{"compound": "HfFe6P4", "space_group": "#187", "method": "DFT (r2SCAN)", "bulk modulus [GPa]": 158}
{"compound": "CrTiSe4", "space_group": "#10", "method": "r2SCAN+rVV10", "bulk modulus [GPa]": 37}
{"compound": "CaLaAg4", "space_group": "Imm2", "method": "DFT (r2SCAN)", "bulk modulus [GPa]": 60}
{"compound": "RbNa2TaSe4", "space_group": "#121", "method": "PET-OMat-S (machine-learned potential)", "bulk modulus [GPa]": 17}
{"compound": "SrIr2Si2", "space_group": "I4/mmm", "method": "DFT (r2SCAN)", "bulk modulus [GPa]": 115}
{"compound": "AlYZn4", "space_group": "#191", "method": "hybrid DFT (HSE06)", "bulk modulus [GPa]": 75}
{"compound": "Ni3Sb2Te2", "space_group": "#8", "method": "r2SCAN+rVV10", "bulk modulus [GPa]": 89}
{"compound": "Pd2CuGa", "space_group": "#139", "method": "DFT (r2SCAN)", "bulk modulus [GPa]": 175}
{"compound": "La2MoO6", "space_group": "#142", "method": "DFT (r2SCAN)", "bulk modulus [GPa]": 104}
{"compound": "TmCrB4", "space_group": "Pbam", "method": "DFT (r2SCAN)", "bulk modulus [GPa]": 212}
{"compound": "Mn3Cu2Cd3", "space_group": "Immm", "method": "PET-OMat-S (machine-learned potential)", "bulk modulus [GPa]": 78}
{"compound": "Ru3Ni2Al5", "space_group": "#123", "method": "MACE-MPA-0 (machine-learned potential)", "bulk modulus [GPa]": 182}
{"compound": "KCd4P3", "space_group": "R-3m", "method": "DFT (r2SCAN)", "bulk modulus [GPa]": 44}
{"compound": "BiGaAlSe4", "space_group": "#126", "method": "r2SCAN+rVV10", "bulk modulus [GPa]": 26}
{"compound": "V2Ni9As", "space_group": "#123", "method": "DFT (r2SCAN)", "bulk modulus [GPa]": 218}
{"compound": "PbFeO(BO3)", "space_group": "#62", "method": "HSE06, Reuss's bound, as under hydrostatic pressure", "bulk modulus [GPa]": 55}
{"compound": "RbMnVO4", "space_group": "P63", "method": "r2SCAN+U", "bulk modulus [GPa]": 33}
{"compound": "La2YRhPd2Sn3", "space_group": "#38", "method": "DFT (r2SCAN)", "bulk modulus [GPa]": 96}
{"compound": "AlNb4Te4Se4", "space_group": "#216", "method": "r2SCAN+rVV10", "bulk modulus [GPa]": 61}
{"compound": "Rh2PtIn", "space_group": "#123", "method": "DFT (r2SCAN)", "bulk modulus [GPa]": 216}
{"compound": "Y17Bi3HF59", "space_group": "#6", "method": "DFT (r2SCAN)", "bulk modulus [GPa]": 106}
{"compound": "Cs2NaInBi2", "space_group": "Ibam", "method": "r2SCAN+rVV10", "bulk modulus [GPa]": 17}
{"compound": "Ba2Mn3CuAs3Te", "space_group": "P4/nmm", "method": "DFT (r2SCAN)", "bulk modulus [GPa]": 50}
{"compound": "C5H5ON3", "space_group": "#2", "method": "r2SCAN+rVV10", "bulk modulus [GPa]": 17}
{"compound": "Y3ThN4", "space_group": "#65", "method": "DFT (r2SCAN)", "bulk modulus [GPa]": 171}
{"compound": "C4H4O5N", "space_group": "P-1", "method": "r2SCAN+rVV10", "bulk modulus [GPa]": 23}
{"compound": "Y2Cu2O2SeS", "space_group": "#99", "method": "DFT (r2SCAN)", "bulk modulus [GPa]": 95}
{"compound": "BiHfNbO6", "space_group": "P42nm", "method": "DFT (r2SCAN)", "bulk modulus [GPa]": 187}
{"compound": "YNiSi", "space_group": "#187", "method": "DFT (PBEsol)", "bulk modulus [GPa]": 110}
{"compound": "Nb3Ru3Ge2Si", "space_group": "#157", "method": "PET-OMat-S (machine-learned potential)", "bulk modulus [GPa]": 194}
{"compound": "ordered Mg0.5Cd0.5S0.75Se0.25", "space_group": "#8", "method": "PET-OMAD-S (machine-learned potential)", "bulk modulus [GPa]": 55}
{"compound": "Hf2TiNbN", "space_group": "P4/mmm", "method": "SevenNet-0 (machine-learned potential)", "bulk modulus [GPa]": 141}